When orthorhombic Co2 Cs2 O5 (Cccm, orthorhombic) is calculated with r2SCAN+rVV10, the unit cell volume is 693.7 Å³ and the number of formula units Z is 4. We ran SevenNet-l3i5 (machine-learned potential) on orthorhombic C5 Hf3 Zr2 (Immm, orthorhombic) and found that its cell volume is 256.5 Å³ and its number of formula units Z is 2. When monoclinic Cr2 N5 Nb3 (C2/m, monoclinic) is calculated with DFT (PBE), the cell volume V (20 atoms) is 202.1 Å³. When RbOsP (P4/nmm) is calculated with r2SCAN+rVV10, the unit cell volume is 179.5 Å³ and the number of formula units Z is 2. When cubic Ce1 Sn3 (Pm-3m, cubic) is calculated with RPBE, the unit cell volume is 108.4 Å³ and the number of formula units Z is 1. We ran DFT (PBE) on MnNiF4 (Cmmm) and found that its volume of the conventional unit cell is 148.6 Å³ and its number of formula units Z is 2. When monoclinic Ba2 Br1 Cl1 O2 Zn1 (Cm, monoclinic) is calculated with HISS+SOC, the volume of the unit cell is 336.8 Å³ and the number of atoms in the cell is 14. When orthorhombic B1 In1 O5 Sn1 (Cmc2_1, orthorhombic) is calculated with r2SCAN meta-GGA, the unit cell volume is 371.5 Å³ and the number of formula units Z is 4. We ran rev-vdW-DF2 on hexagonal tungsten mononitride (P6_3/mmc, hexagonal) and found that its unit cell volume is 40.23 Å³ and its number of atoms in the cell is 4. We ran HSE12 on V3W5 (Im-3m) and found that its cell volume V (Z = 2) is 234.7 Å³. We ran DFT-LDA on orthorhombic P2 Pd2 Sr1 (Fmmm, orthorhombic) and found that its unit cell volume (20 atoms) is 336.0 Å³. We ran PET-OMat-S (machine-learned potential) on AlB2-type zirconium diboride (P6/mmm, hexagonal) and found that its volume of the unit cell is 30.88 Å³, its number of formula units Z is 1 and its volume per atom is 10.29 Å³. When monoclinic Mg1 Se4 Sn2 (C2, monoclinic) is calculated with r2SCAN+rVV10, the cell volume (14 atoms) is 411.5 Å³ and the volume per atom is 29.39 Å³. When orthorhombic bismuth tellurobromide (Pmmn, orthorhombic) is calculated with r2SCAN+rVV10, the volume of the unit cell (Z = 2) is 214.4 Å³. We ran rVV10 on hexagonal Hf3 N6 Ti2 Zr1 (P-6m2, hexagonal) and found that its volume of the conventional unit cell (12 atoms) is 136.4 Å³. We ran DFT (PBEsol) on orthorhombic Al2 B3 N4 P1 (Imm2, orthorhombic) and found that its unit cell volume is 175.0 Å³ and its number of atoms in the cell is 20. We ran r2SCAN meta-GGA on orthorhombic C1 S2 Sc4 (Cmmm, orthorhombic) and found that its cell volume V (Z = 2) is 257.8 Å³. When orthorhombic Co4 Nb1 Ti1 (Pmma, orthorhombic) is calculated with r2SCAN meta-GGA (remark: doubtful), the cell volume V (12 atoms) is 152.3 Å³. When tetragonal Al3 B1 Ni8 (P422, tetragonal) is calculated with HSE06 hybrid DFT, the cell volume (Z = 1) is 133.2 Å³. When BaAl2B2O7 (R32) is calculated with r2SCAN meta-GGA, the cell volume V (hexagonal axes, Z = 3) is 535.6 Å³ and the volume per atom is 14.88 Å³. When Ru2FePb (Fm-3m) is calculated with SevenNet-l3i5 (machine-learned potential), the cell volume is 248.1 Å³ and the number of atoms in the cell is 16. We ran DFT (PBE) on Ge3Si3N8 (Pm) and found that its unit cell volume is 164.6 Å³ and its number of formula units Z is 1. When monoclinic Bi1 Br1 Cd1 S2 (C2/m, monoclinic) is calculated with r2SCAN+rVV10, the unit cell volume is 495.6 Å³, the number of formula units Z is 4 and the volume per atom is 24.78 Å³. When hexagonal Mo1 S8 W3 (P-6m2, hexagonal) is calculated with r2SCAN+D4, the volume of the unit cell (12 atoms) is 218.5 Å³ and the volume per atom is 18.21 Å³. When LiRh2B2 (I41/amd) is calculated with r2SCAN meta-GGA, the unit cell volume is 217.8 Å³, the number of formula units Z is 4 and the volume per atom is 10.89 Å³. We ran DFT (PBEsol) on rhombohedral Cr5 Fe3 Mn3 Si5 (R3m, rhombohedral) (remark: doubtful) and found that its cell volume V (hexagonal axes) is 529.9 Å³ and its number of formula units Z is 3. We ran DFT (PBEsol) on cubic Al1 Fe3 H1 (Pm-3m, cubic) and found that its conventional cell volume (Z = 1) is 48.08 Å³. When triclinic C24H15AsF6O8S8 (P-1, triclinic) is calculated with rVV10, the volume of the unit cell (Z = 1) is 705.2 Å³. We ran HSE06 hybrid DFT on orthorhombic K1 Na1 Te1 (Pnma, orthorhombic) and found that its unit-cell volume (12 atoms) is 410.3 Å³. When monoclinic Ag1 Nb1 O4 (P2/c, monoclinic) is calculated with r2SCAN meta-GGA, the volume of the unit cell (12 atoms) is 146.4 Å³ and the volume per atom is 12.20 Å³. When cubic cadmium selenide (Fm-3m, cubic) is calculated with HSE12, the conventional cell volume is 183.0 Å³ and the number of formula units Z is 4. We ran DFT (PBEsol) on tetragonal Cu1 Pt2 (I4/mmm, tetragonal) and found that its conventional cell volume (6 atoms) is 83.00 Å³.